Simulation summary

At the PBEsol level, ThCoSn in P-62m shows a conventional cell volume (9 atoms) of 183.3 Å³. At the PBEsol level, Ga3Al2As2Sb3 in Imm2 shows a conventional cell volume (20 atoms) of 527.8 Å³ and a volume per atom of 26.39 Å³.